Calculated properties

CuCo3GaSe5 (C222) by r2SCAN => unit cell volume 854.8 Å³, number of formula units Z 4
Ti (titanium) (#225) by r2SCAN => unit cell volume (4 atoms) 69.38 Å³
Zr3Ti3Ta2N2 (Fmmm) by HSE06 => unit cell volume (40 atoms) 644.8 Å³, volume per atom 16.12 Å³
Pt2InSn (#59) by r2SCAN => unit cell volume 162.3 Å³, number of atoms in the cell 8
Zr2C (dizirconium carbide) (#166) by r2SCAN => unit cell volume (hexagonal axes) 156.1 Å³, number of atoms in the cell 9, volume per atom 17.34 Å³
RbAg3Se2 (P-3m1) by PET-MAD-S 1.6 (machine-learned potential) => unit cell volume (Z = 1) 185.3 Å³
Pb6S3Se2Te (P2/m) by PBEsol => unit cell volume 334.6 Å³, number of formula units Z 1
Sn2Si3Ge3 (#8) by PBEsol => unit cell volume 387.1 Å³, number of atoms in the cell 16, volume per atom 24.20 Å³
Os7RhSi8 (#146) by r2SCAN => unit cell volume (hexagonal axes) 644.6 Å³, number of formula units Z 3
PtAg3 (#221) by mBEEF => unit cell volume 65.99 Å³, number of atoms in the cell 4, volume per atom 16.50 Å³
HfTi2VSi4 (#47) by PBE => unit cell volume (Z = 1) 119.7 Å³
HfSi5N8 (Pm) by PBEsol => unit cell volume 161.2 Å³, number of formula units Z 1, volume per atom 11.52 Å³
C14H22Cl4N4 (#2) by r²SCAN+rVV10 => unit cell volume 440.4 Å³, number of formula units Z 1
Ca2Ir3Si (R-3m) by r2SCAN => unit cell volume (hexagonal axes, Z = 3) 309.1 Å³
Sr2CoZnO2S2 (#156) by CHGNet 0.3.0 (machine-learned potential) => unit cell volume (8 atoms) 153.7 Å³
Zr4C3P (#166) by r2SCAN => unit cell volume (hexagonal axes, Z = 3) 344.8 Å³, volume per atom 14.37 Å³
Au2Ag3Zn3 (P4mm) by PBEsol => unit cell volume 125.4 Å³, number of formula units Z 1
SrPdF6 (#166) by PBEsol => unit cell volume (hexagonal axes, Z = 3) 313.2 Å³, volume per atom 13.05 Å³
PbCdSn2Te4 (P2/m) by BEEF-vdW => unit cell volume (8 atoms) 268.9 Å³
NaFe2Pd6 (#12) by r2SCAN => unit cell volume 268.9 Å³, number of atoms in the cell 18
PuCm2O6 (#164) by r2SCAN => unit cell volume (9 atoms) 118.9 Å³
Ga2BC2 (#139) by r2SCAN => unit cell volume (Z = 2) 109.1 Å³, volume per atom 10.91 Å³
CoPtNiAl3 (#99) by PBEsol => unit cell volume (Z = 1) 74.55 Å³, volume per atom 12.43 Å³
AlPtNiZn (#119) by AM05 => unit cell volume 103.1 Å³, number of atoms in the cell 8
MgZrNi (#189) by LDA => unit cell volume 146.4 Å³, number of atoms in the cell 9
Sn2SeS3 (#26) by PET-OMat-S (machine-learned potential) => unit cell volume 286.4 Å³, number of formula units Z 2
Mn3RhN (#221) by PBE (remark: doubtful) => unit cell volume 53.29 Å³, number of atoms in the cell 5
InGa4AsSb4 (#8) by HSE06 => unit cell volume (20 atoms) 575.1 Å³
La6GaPb2 (#38) by PBEsol (remark: doubtful: it relaxed to a cell whose proportions differ from the given one's by over 8%) => unit cell volume 561.8 Å³, number of atoms in the cell 18, volume per atom 31.21 Å³
rock-salt InAs (Fm-3m) by PBE => unit cell volume (Z = 4) 190.3 Å³
CrPb4S2Te3 (I4mm) by PBEsol => unit cell volume (Z = 2) 572.7 Å³, volume per atom 28.64 Å³
delta-WN (P-6m2) by PET-OMat-S (machine-learned potential) => unit cell volume (Z = 1) 20.73 Å³